HfNbMo2C4 (space group Pmm2) was studied in r2SCAN+SOC, where its unit cell volume (Z = 1) equals 88.27 Å³.